When Mg1 Pt14 Ti1 (No. 123) is calculated with r2SCAN, the electronic density of states N(E_F) with SO coupling is 1.02 per eV per atom and the cohesive energy including spin-orbit coupling is 5.29 eV/atom.
We ran r2SCAN on Ag1 Pt3 Sn4 Sr2 (No. 115) and found that its electronic density of states N(E_F) with SO coupling is 0.41 per eV per atom.
We ran r2SCAN on N4 Pu2 U1 Y1 (No. 10) and found that its electronic density of states N(E_F) with SO coupling is 0.59 per eV per atom.
We ran r2SCAN on Ge3 La10 Te3 (No. 189) and found that its electronic density of states N(E_F) with SO coupling is 0.72 per eV per atom.